Calculated properties

PbMg3Zn2Se6 in #8 | PBEsol | cell volume V 586.0 Å³ | number of formula units Z 2
GaPbIO6 in #149 | BLYP | cell volume V (Z = 1) 134.5 Å³
ScPS2 in #15 | r2SCAN | cell volume V (16 atoms) 318.7 Å³
Sr3Ni2In3 in #63 | r2SCAN | cell volume V (Z = 4) 861.4 Å³
BaPb5Br12 in #12 | r2SCAN+rVV10 | cell volume V (36 atoms) 1295 Å³ | volume per atom 35.96 Å³
Li2MgZnN2 in #160 | r2SCAN | cell volume V (hexagonal axes) 177.7 Å³ | number of atoms in the cell 18
AlIn3GaP3As2 in Pm | MACE-MPA-0 (machine-learned potential) | cell volume V 507.4 Å³ | number of atoms in the cell 20
CoSi in #225 | MACE-MPA-0 (machine-learned potential) | cell volume V 102.1 Å³ | number of atoms in the cell 8
Au2CdSiTe4 in #121 | MS1 | cell volume V 483.8 Å³ | number of formula units Z 2
CdZnS2 in #160 | PBEsol | cell volume V (hexagonal axes) 263.0 Å³ | number of formula units Z 3
TiAl3 in #139 | r2SCAN | cell volume V 497.9 Å³ | number of atoms in the cell 32
B2 LuIr | LAK | cell volume V 38.46 Å³ | number of formula units Z 1
Sr2Nb2O7 in #36 | r2SCANh | cell volume V 606.8 Å³ | number of formula units Z 4
Sc4SbTe3 in #25 | PET-OMat-S (machine-learned potential) | cell volume V (Z = 1) 208.5 Å³
Ta2Co5Ga2Ge3 in #63 | PBE | cell volume V (Z = 4) 679.7 Å³ | volume per atom 14.16 Å³
Ga3P2Sb in #119 | PBEsol | cell volume V 271.9 Å³ | number of formula units Z 2
SrAl2P2 in P63/mmc | optPBE-vdW | cell volume V (10 atoms) 232.0 Å³
LaCoP3 in #12 | PBEsol | cell volume V 406.7 Å³ | number of atoms in the cell 20 | volume per atom 20.33 Å³
Cs6Na2Te in Fm-3m | PBE | cell volume V (36 atoms) 3163 Å³
MgFeGe2 in #55 | r2SCAN | cell volume V 753.6 Å³ | number of atoms in the cell 48
InNb4Te8 in #44 | r2SCAN+rVV10 | cell volume V 726.7 Å³ | number of atoms in the cell 26 | volume per atom 27.95 Å³
ScSeBr in #59 | PBE | cell volume V (Z = 2) 189.4 Å³ | volume per atom 31.57 Å³
CuAu-ordered AlGaN2 in #115 | r2SCAN | cell volume V 43.66 Å³ | number of atoms in the cell 4
HgZn3Se4 in #156 | Stillinger-Weber (force field) | cell volume V 192.1 Å³ | number of atoms in the cell 8 | volume per atom 24.02 Å³